crystal	space group	method	result
tetragonal GaZn3Li4Ca2	#115	PBEsol	volume of the conventional unit cell (10 atoms) 198.8 Å³
monoclinic Sc4Te7Se	#8	PET-OMat-S (machine-learned potential)	unit cell volume 639.5 Å³; number of formula units Z 2; volume per atom 26.65 Å³
hexagonal GaP	#187	PBEsol	volume of the conventional unit cell 34.09 Å³; number of formula units Z 1
CeIrAl	Pnma	r2SCAN	unit cell volume 236.3 Å³; number of atoms in the cell 12; volume per atom 19.69 Å³
MoAl3	Pm-3m	SevenNet-0 (machine-learned potential)	volume of the conventional unit cell 61.40 Å³; number of atoms in the cell 4
SnV6O12	R-3	r2SCAN	cell volume V (hexagonal axes) 570.0 Å³; number of formula units Z 3; volume per atom 10.00 Å³
tetragonal ordered InAs0.5P0.5	#122	r²SCAN+rVV10	unit cell volume 428.2 Å³; number of atoms in the cell 16
orthorhombic YAsTe	#62	LAK	unit cell volume 322.4 Å³; number of formula units Z 4
tetragonal Pd3Pt4Si	#139	PET-OMat-S (machine-learned potential)	volume of the unit cell 240.5 Å³; number of atoms in the cell 16
monoclinic Zr2P4O11F6	#12	r²SCAN+rVV10	unit-cell volume 1247 Å³; number of atoms in the cell 92
rhombohedral InTiO3	#161	PBE	volume of the conventional unit cell (hexagonal axes, 30 atoms) 354.3 Å³; volume per atom 11.81 Å³
trigonal RaSb2O6	#162	r2SCAN	volume of the unit cell 147.9 Å³; number of atoms in the cell 9